DFT results

Gd5Y3O12 (I212121) by Boltzmann equation in the hybrid HSE06 (remark: without scattering by spins) → anisotropy factor κ_lat(max)/κ_lat(min) at T = 300 K from the BTE with the HSE06 hybrid functional 1.04, smallest eigenvalue of the HSE06 κ_l tensor at 300 K 9.02 W m⁻¹ K⁻¹, average lattice thermal conductivity at 300 K from the Boltzmann transport equation (HSE06) 9.27 W m⁻¹ K⁻¹
copper(II) chromite (CuCr₂O₄) (I4₁/amd) by Boltzmann equation in the hybrid HSE06 (remark: without scattering by spins) → anisotropy factor κ_lat(max)/κ_lat(min) at T = 300 K from the BTE with the HSE06 hybrid functional 1.27, lowest directional lattice thermal conductivity at 300 K from the Boltzmann transport equation with HSE06 6.05 W m⁻¹ K⁻¹, orientation-averaged phonon thermal conductivity at 300 K calculated with the HSE06 hybrid functional 7.12 W m⁻¹ K⁻¹